Computed values

With r2SCAN+rVV10, we obtain for P4₂/nmc HfO₂(001) grown on C2/m MgV₂O₆(001), lattice match 3 an ideal work of separation (W_sep) of 1.08 J m⁻², a minimum interfacial distance of 1.97 angstrom and a potential step due to the interface dipole of 0.923 eV.
Calculations on I4₁/amd Mo₂N(001) grown on Fm-3m CaSe(100) with r2SCAN+rVV10 (remark: this method failed a lab check: work of separation) yield an ideal work of separation (W_sep) of 1.10 J m⁻².
With r2SCAN+rVV10, we obtain for R3m MoS₂(0001) grown on R3m InSe(0001) an ideal work of separation (W_sep) of 0.27 J m⁻², a minimum interfacial distance of 3.40 angstrom and a potential step due to the interface dipole of 0.01 eV.
Calculations on Fd-3m Ti₂C(111) grown on P6₃/mmc Ti₂AlC(0001) with r2SCAN+rVV10 yield an ideal work of separation (W_sep) of 5.72 J m⁻², a minimum interfacial distance of 2.15 angstrom and an interfacial contact potential of 0.27 eV.
Calculations on P63/mmc MoSe2(0001) on R-3m Sb2Te3(0001) with r2SCAN+rVV10 yield an ideal work of separation (W_sep) of 0.281 J m⁻², a minimum interfacial distance of 3.62 angstrom and a potential step due to the interface dipole of 0.0362 eV.
With r2SCAN+rVV10, we obtain for P-31m Ta₂N(0001) grown on Fd-3m TiW(111) [bcc (111)] an ideal work of separation (W_sep) of 5.05 J m⁻², a minimum interfacial distance of 2.52 angstrom and an interfacial contact potential of 0.57 eV.
Calculations on P2₁/m HfSe₃(10-1) grown on P2₁3 FeSi(110) with r2SCAN+rVV10 yield an ideal work of separation (W_sep) of 1.47 J m⁻², a minimum interfacial distance of 2.29 angstrom and a potential step due to the interface dipole of 0.0198 eV.
Calculations on Cmcm TaB(010) on R3m BaTiO3(11-20) with r2SCAN+rVV10 (remark: this method failed a lab check: work of separation) yield an ideal work of separation (W_sep) of 2.74 J m⁻².
Calculations on Imma Zn₂SnO₄(100) [spinel (110)] grown on I4/mmm OsAl₂(101) with r2SCAN+rVV10 yield an ideal work of separation (W_sep) of 3.07 J m⁻², a minimum interfacial distance of 1.74 angstrom and a potential step due to the interface dipole of 0.31 eV.
Calculations on P4/nmm ThOTe(001) grown on I4₁/amd HfSiO₄(110) with r2SCAN+rVV10 yield an ideal work of separation (W_sep) of 0.235 J m⁻², a minimum interfacial distance of 3.26 angstrom and a potential step due to the interface dipole of -0.123 eV.
With r2SCAN+rVV10, we obtain for Fm-3m Ag(111) on R-3m RbNdO2(10-14) (remark: this method failed a lab check: work of separation) an ideal work of separation (W_sep) of 0.653 J m⁻².
Calculations on bilayer SiAs2 with r2SCAN+rVV10 yield a work of adhesion (Wad) of 0.295 J m⁻², an interlayer shear stiffness of 14.1 GPa/nm and a van der Waals gap (nucleus to nucleus) of 1.44 angstrom.
With r2SCAN+rVV10, we obtain for TiN(001) on PdSi(011) (MnP structure) a separation work of 1.64 J m⁻², a work of adhesion (limited to the metal's work of cohesion) of 1.64 J m⁻², a contact angle (CA) of 95 deg and an interfacial distance of 1.97 angstrom.
With r2SCAN+rVV10, we obtain for R-3m MgCN₂(01-12) grown on P6₃/mmc MoSe₂(0001) an ideal work of separation (W_sep) of 0.34 J m⁻², a minimum interfacial distance of 3.25 angstrom and a potential step due to the interface dipole of -0.02 eV.
Calculations on P-3m1 Ge₂Sb₂Te₅(0001) grown on P-3m1 SnS₂(0001) with r2SCAN+rVV10 yield an ideal work of separation (W_sep) of 0.239 J m⁻², a minimum interfacial distance of 3.57 angstrom and a potential step due to the interface dipole of -0.590 eV.
Calculations on R-3c Zr₃O(0001) grown on R-3m Ba₃V₂O₈(0001) with r2SCAN+rVV10 (remark: this method failed a lab check: work of separation) yield an ideal work of separation (W_sep) of 0.89 J m⁻².